Crystal & Symmetry & Method & Static refractive index n(0) & Electronic contribution to the dielectric constant & Index of refraction at 589 nm & Birefringence in the long-wavelength limit & Birefringence (λ = 589 nm) & Abbe's number & experimental value \\
\hline
BaO & P63/mmc & r2SCAN shifted to the HSE06 gap & 1.95 & 3.81 & 2.00 & 0.003 & 0.008 & 26 & BaO (Fm-3m): refractive index = 1.98 (at 589 nm, made by fusion), electronic permittivity = 4 (square of refractive index) \\